formula & space group & method & remark & result \\
\hline
CaGa2P2 & P6_3/mmc, no. 194 & revPBE & - & conventional cell volume 221.7 Å³; number of atoms in the cell 10 \\
BaPtAl4 & Pmma & DFT-r2SCAN & - & unit-cell volume (Z = 2) 262.8 Å³ \\
SnHf2SiO8 & Cmm2, no. 35 & SevenNet-0+D3(BJ) (machine-learned potential) & - & unit-cell volume 270.4 Å³; number of formula units Z 2 \\
In4GeS3 & I4/mmm, no. 139 & HSE12 & - & unit cell volume 351.3 Å³; number of formula units Z 2 \\
AgAu2In2 & Pmmn, no. 59 & DFT-r2SCAN & - & unit cell volume (Z = 2) 210.8 Å³; volume per atom 21.08 Å³ \\
Cs2KAlH6 & Fm-3m & DFT (LDA) & - & volume of the unit cell (40 atoms) 626.2 Å³; volume per atom 15.65 Å³ \\
Li5TlSe3 & Cm, no. 8 & HSEsol & - & unit cell volume (18 atoms) 366.8 Å³ \\
B2 MnPd & - & rVV10 & not the ground state & unit-cell volume (2 atoms) 30.86 Å³; volume per atom 15.43 Å³ \\
rock salt vanadium monocarbide & Fm-3m, no. 225 & DFT-PBE & - & unit cell volume (8 atoms) 72.16 Å³ \\
FeRe2O8 & P21 & r²SCAN+U & - & volume of the conventional unit cell (Z = 4) 752.8 Å³ \\
ZrGa3 & I4/mmm, no. 139 & DFT-PBEsol & - & volume of the unit cell 135.2 Å³; number of atoms in the cell 8 \\
B4 magnesium selenide & - & DFT-PBEsol & - & volume of the unit cell 104.6 Å³; number of formula units Z 2; volume per atom 26.16 Å³ \\
TeSnO4 & P2_13, no. 198 & DFT-PBEsol & - & cell volume V 404.8 Å³; number of atoms in the cell 24 \\
CaAl2Se4 & I-42m, no. 121 & DFT-PBEsol & - & volume of the unit cell 392.1 Å³; number of atoms in the cell 14 \\
MnRuIrSb & F-43m & DFT-r2SCAN & - & volume of the unit cell 245.1 Å³; number of atoms in the cell 16 \\
CsP2O4N & Cm & DFT-r2SCAN & - & volume of the unit cell (16 atoms) 261.0 Å³ \\
Rb2Pt3S4 & Fmmm, no. 69 & optB88-vdW & - & volume of the conventional unit cell (36 atoms) 888.2 Å³; volume per atom 24.67 Å³ \\
3R-tungsten disulphide & - & GFN1-xTB (tight binding) & doubtful: it relaxed to a cell whose proportions differ from the given one's by over 8% & unit cell volume (hexagonal axes, Z = 3) 152.5 Å³ \\
NbRhAuZn & I-4m2, no. 119 & DFT-r2SCAN & - & conventional cell volume (8 atoms) 123.8 Å³ \\
PbSiCSn & P3m1, no. 156 & MACE-MPA-0 (machine-learned potential) & - & volume of the unit cell (Z = 2) 160.5 Å³ \\
cesium hexafluorohafnate & Fm-3m, no. 225 & DFT-r2SCAN & - & unit cell volume (Z = 4) 785.2 Å³ \\
ThVF6 & Fm-3m & r²SCAN+U & - & unit-cell volume (Z = 4) 641.3 Å³ \\
CaAu3Cd2 & P63/mmc & DFT-r2SCAN & - & unit cell volume 252.0 Å³; number of formula units Z 2; volume per atom 21.00 Å³ \\
ZrGeSi2O8 & P2/m, no. 10 & rigid-ion Morse (force field) & - & conventional cell volume 116.1 Å³; number of formula units Z 1; volume per atom 9.673 Å³ \\